DFT (r2SCAN) gives In$_{2}$Na$_{2}$SeTe$_{3}$ (space group C2, #5) an electron effective mass of 0.24 m_e.
DFT (LDA) gives NbHfLaO$_{6}$ (space group P312, #149) an electron effective mass of 1.68 m_e.